DFT results

compound & space group & functional & remark & result \\
\hline
Sc6CoCu & I4/mmm & r2SCAN meta-GGA & - & distance to the convex hull 59 meV/atom; energy of cohesion 4.19 eV atom⁻¹; D(E$_{F}$) 0.88 per eV per atom; bare Sommerfeld coefficient 16.64 mJ/(mol K²); D$_{calc}$ 3.89 g/cm³ \\
hexagonal ordered SrZnSn$_{0.5}$Si$_{0.5}$ & P$\bar{6}$m2, #187 & r2SCAN meta-GGA & - & distance to the convex hull 30 meV/atom; energy of cohesion 2.95 eV atom⁻¹; D(E$_{F}$) 0.23 per eV per atom; bare Sommerfeld coefficient 1.59 mJ/(mol K²); D$_{calc}$ 4.80 g/cm³; heat of formation with spin-orbit effects included -0.540 eV atom⁻¹ \\
orthorhombic IrO$_{8}$Sc$_{2}$Y & Cmmm, #65 & r2SCAN meta-GGA & - & distance to the convex hull 111 meV/atom; energy of cohesion 6.06 eV atom⁻¹; D(E$_{F}$) 0.18 per eV per atom; bare Sommerfeld coefficient 5.0 mJ/(mol K²); D$_{calc}$ 5.52 g/cm³; heat of formation with spin-orbit effects included -2.566 eV atom⁻¹ \\
monoclinic Ba$_{3}$In$_{4}$Mg$_{2}$ & C2/m, #12 & r2SCAN meta-GGA & - & distance to the convex hull 51 meV/atom; energy of cohesion 2.59 eV atom⁻¹; D(E$_{F}$) 0.66 per eV per atom; bare Sommerfeld coefficient 14.04 mJ/(mol K²); D$_{calc}$ 4.88 g/cm³ \\
orthorhombic AmFrTe$_{3}$Zn & Cmcm, #63 & r2SCAN+rVV10 & - & distance to the convex hull 2 meV/atom; D(E$_{F}$) 0.41 per eV per atom; bare Sommerfeld coefficient 5.76 mJ/(mol K²); D$_{calc}$ 6.76 g/cm³; heat of formation with spin-orbit effects included -1.146 eV atom⁻¹ \\
trigonal Ca$_{2}$Pm$_{3}$Tl$_{4}$ & P$\bar{3}$m1, #164 & r2SCAN meta-GGA & 4f levels left out & distance to the convex hull 54 meV/atom; D(E$_{F}$) 0.58 per eV per atom; bare Sommerfeld coefficient 12.33 mJ/(mol K²); D$_{calc}$ 8.26 g/cm³; heat of formation with spin-orbit effects included -0.491 eV atom⁻¹ \\
monoclinic Pa$_{5}$Zr & C2/m, #12 & r2SCAN meta-GGA & - & distance to the convex hull 14 meV/atom; energy of cohesion 6.25 eV atom⁻¹; D(E$_{F}$) 1.75 per eV per atom; bare Sommerfeld coefficient 24.72 mJ/(mol K²); D$_{calc}$ 14.25 g/cm³; heat of formation with spin-orbit effects included 0.007 eV atom⁻¹ \\
monoclinic Cr$_{2}$PdRh$_{6}$ & C2/m, #12 & r2SCAN meta-GGA & - & distance to the convex hull 69 meV/atom; energy of cohesion 4.93 eV atom⁻¹; D(E$_{F}$) 0.92 per eV per atom; bare Sommerfeld coefficient 19.53 mJ/(mol K²); D$_{calc}$ 11.03 g/cm³ \\
hexagonal BSb$_{2}$Ti$_{6}$ & P$\bar{6}$2m, #189 & r2SCAN meta-GGA & - & distance to the convex hull 0.0 meV/atom; energy of cohesion 4.98 eV atom⁻¹; D(E$_{F}$) 0.38 per eV per atom; bare Sommerfeld coefficient 8.10 mJ/(mol K²); D$_{calc}$ 6.00 g/cm³; heat of formation with spin-orbit effects included -0.600 eV atom⁻¹ \\
orthorhombic Mo$_{3}$TaW$_{4}$ & Pmmm, #47 & r2SCAN meta-GGA & - & distance to the convex hull 28 meV/atom; energy of cohesion 7.14 eV atom⁻¹; D(E$_{F}$) 0.39 per eV per atom; bare Sommerfeld coefficient 7.36 mJ/(mol K²); D$_{calc}$ 15.61 g/cm³; heat of formation with spin-orbit effects included -0.043 eV atom⁻¹ \\
tetragonal La$_{2}$Ni$_{4}$P$_{3}$Sn & P$\bar{4}$m2, #115 & r2SCAN meta-GGA & - & distance to the convex hull 106 meV/atom; energy of cohesion 4.87 eV atom⁻¹; D(E$_{F}$) 0.58 per eV per atom; bare Sommerfeld coefficient 13.6 mJ/(mol K²); D$_{calc}$ 7.28 g/cm³; heat of formation with spin-orbit effects included -0.886 eV atom⁻¹ \\
tetragonal FeRu$_{5}$V$_{4}$ & P4/mmm, #123 & r2SCAN meta-GGA & - & distance to the convex hull 8 meV/atom; energy of cohesion 5.76 eV atom⁻¹; D(E$_{F}$) 0.89 per eV per atom; bare Sommerfeld coefficient 21.1 mJ/(mol K²); D$_{calc}$ 9.50 g/cm³ \\
tetragonal B$_{4}$LaRu$_{4}$ & P4$_{2}$/n, #86 & r2SCAN meta-GGA & - & distance to the convex hull 10 meV/atom; energy of cohesion 6.51 eV atom⁻¹; D(E$_{F}$) 0.72 per eV per atom; bare Sommerfeld coefficient 15.30 mJ/(mol K²); D$_{calc}$ 8.54 g/cm³ \\
Sc3NiGa3 & C2/m & r2SCAN meta-GGA & - & distance to the convex hull 13 meV/atom; energy of cohesion 4.28 eV atom⁻¹; D(E$_{F}$) 0.49 per eV per atom; bare Sommerfeld coefficient 8.05 mJ/(mol K²); D$_{calc}$ 5.27 g/cm³ \\
GdScGe & I4/mmm & r2SCAN meta-GGA & - & distance to the convex hull 21 meV/atom; energy of cohesion 4.82 eV atom⁻¹; D(E$_{F}$) 0.44 per eV per atom; bare Sommerfeld coefficient 3.12 mJ/(mol K²); D$_{calc}$ 6.45 g/cm³ \\
tetragonal Ga$_{10}$PdY$_{2}$ & I4/mmm, #139 & r2SCAN meta-GGA & - & distance to the convex hull 35 meV/atom; energy of cohesion 3.58 eV atom⁻¹; D(E$_{F}$) 0.22 per eV per atom; bare Sommerfeld coefficient 6.6 mJ/(mol K²); D$_{calc}$ 6.68 g/cm³ \\